Calculated properties

## Cu2MgZrO4 in P2/m, #10
r²SCAN results
total spin moment per formula unit: 0.00 μB